Within r²SCAN, In$_{3}$Ga$_{2}$As$_{3}$Sb$_{2}$ (F222, orthorhombic) is found to have a unit cell volume of 1148 Å³ and a number of atoms in the cell of 40. Within PET-OMat-S (machine-learned potential), Cu$_{3}$PSb (Pmm2, orthorhombic) is found to have a unit cell volume of 85.79 Å³ and a number of formula units Z of 1. HgZn$_{2}$Se$_{3}$ (Imm2, orthorhombic) was studied in r²SCAN, where its cell volume equals 297.0 Å³ and its number of atoms in the cell equals 12. TaZr$_{2}$MoP$_{4}$ (Pmm2, orthorhombic) was studied in PET-OMat-S (machine-learned potential), where its unit cell volume (Z = 1) equals 135.1 Å³. AlBNP (Pmc2$_{1}$, orthorhombic) was studied in r²SCAN, where its cell volume (8 atoms) equals 92.45 Å³ and its volume per atom equals 11.56 Å³. Within r²SCAN, CdP$_{2}$ (Pna2$_{1}$, orthorhombic) is found to have a volume of the conventional unit cell of 280.7 Å³ and a number of formula units Z of 4. Within r²SCAN, CaMgS$_{2}$ (R-3m, rhombohedral) is found to have a volume of the conventional unit cell (hexagonal axes) of 243.0 Å³ and a number of formula units Z of 3. Cu$_{2}$ZnGeTe$_{4}$ (I-4, tetragonal) was studied in BEEF-vdW, where its unit cell volume (Z = 2) equals 461.8 Å³. Within r2SCAN+rVV10, InSn$_{2}$Sb (Pmmn, orthorhombic) is found to have a unit-cell volume of 279.7 Å³, a number of formula units Z of 2 and a volume per atom of 34.96 Å³. Within r²SCAN, MgIrSn$_{2}$ (Cmcm, orthorhombic) is found to have a cell volume V (Z = 4) of 326.6 Å³ and a volume per atom of 20.41 Å³. Within r2SCAN+rVV10, Co$_{2}$SbTe (P-6m2, hexagonal) is found to have a volume of the conventional unit cell (4 atoms) of 71.92 Å³ and a volume per atom of 17.98 Å³. CaRhSi$_{3}$ (I4mm, tetragonal) was studied in BEEF-vdW, where its volume of the conventional unit cell (Z = 2) equals 174.5 Å³ and its volume per atom equals 17.45 Å³. monoclinic Ca2LaYZn2 (Pm) was studied in r2SCAN+SOC, where its conventional cell volume (Z = 1) equals 177.4 Å³. Within r²SCAN, SnPb3STe3 (P3m1) is found to have a unit-cell volume (Z = 1) of 325.7 Å³ and a volume per atom of 40.71 Å³. Within r²SCAN, SrAg$_{2}$Au$_{3}$ (Cmcm, orthorhombic) is found to have a cell volume (24 atoms) of 544.1 Å³. FeHfF6 (Immm) was studied in r2SCAN+U, where its cell volume V equals 268.8 Å³, its number of atoms in the cell equals 16 and its volume per atom equals 16.80 Å³. Within SevenNet-l3i5 (machine-learned potential), Mg$_{2}$ZnO$_{3}$ (P6$_{3}$/mmc, hexagonal) is found to have a cell volume of 138.4 Å³ and a number of formula units Z of 2. Sr$_{2}$ZnS$_{3}$ (Pnma, orthorhombic) was studied in PET-OMAD-S (machine-learned potential), where its volume of the unit cell (24 atoms) equals 546.4 Å³. Within PET-MAD-S 1.6 (machine-learned potential), HfTaTi2N4 (Pmm2) is found to have a cell volume V (Z = 1) of 81.97 Å³. Within PET-OMat-S (machine-learned potential), Cs$_{2}$K$_{2}$ZnBi$_{2}$ (R-3m, rhombohedral) is found to have a cell volume V (hexagonal axes, Z = 3) of 1080 Å³. hexagonal NiSe was studied in DFT-LDA, where its unit cell volume equals 57.30 Å³, its number of formula units Z equals 2 and its volume per atom equals 14.33 Å³. Y$_{2}$Pd$_{5}$SiGe (P4mm, tetragonal) was studied in DFT-LDA, where its cell volume equals 148.5 Å³ and its number of formula units Z equals 1. TiWGe$_{4}$ (P4/mmm, tetragonal) was studied in r²SCAN, where its unit cell volume equals 92.48 Å³ and its number of atoms in the cell equals 6. Y$_{2}$MgO$_{4}$ (P4/mmm, tetragonal) was studied in r²SCAN, where its volume of the conventional unit cell (7 atoms) equals 95.41 Å³ and its volume per atom equals 13.63 Å³.